Ba3SrZn2W2O12 (R3m), interstitial H, in the growth that favours it most by r2SCAN with HSE06 band edges (remark: further charges may be stable) => defect formation energy at the valence band maximum (q = +1) -1.68 eV, defect formation energy at the valence band maximum (q = 0) 1.98 eV, defect formation energy at the valence band maximum (q = -1) 6.63 eV
C$_{17}$H$_{14}$ClFN$_{2}$O (#2) by r2SCAN+rVV10 => C 2p orbital occupancy per atom 2.8, C 2p-band center vs. VBM (occupied states) -5.15 eV, H 1s orbital occupancy per atom 0.7, H 1s-band center vs. VBM (occupied states) -5.78 eV, O 2p orbital occupancy per atom 4.7, O 2p-band center vs. VBM (occupied states) -3.10 eV
CoRh$_{2}$Ir (#139) by DFT-r2SCAN => reflectivity (450 nm) 74 %, reflectivity (550 nm) 76 %, reflectivity (633 nm) 77 %, reflectivity (650 nm) 77 %
Zr$_{2}$N (#136) by DFT-r2SCAN => lattice parameter a 5.415 angstrom, unit-cell edge length c 3.302 angstrom, calculated density 6.738 g/cm³, mean nearest-neighbour distance 2.270 angstrom, mean Zr–neighbor distance (3 nearest neighbors) 2.271 angstrom